Calculated properties

| crystal | space group | case | theory | lifetime of electrons at 2 eV by G0W0 [fs] | inelastic mean free path of electrons at 2 eV by G0W0 [nm] | lifetime of holes at 2 eV by G0W0 [fs] | inelastic mean free path of holes at 2 eV by G0W0 [nm] | inelastic mean free path of electrons at 5 eV by G0W0 [nm] |
|---|---|---|---|---|---|---|---|---|
| Sc3Te2Se | R-3m, No. 166 | start: r²SCAN | G0W0 from r2SCAN | 2.0 | 0.4 | 15.5 | 7.4 | 0.5 |